Computed values

r2SCAN run on L12 PdPt₃ finished: unit-cell volume (4 atoms) = 60.72 Å³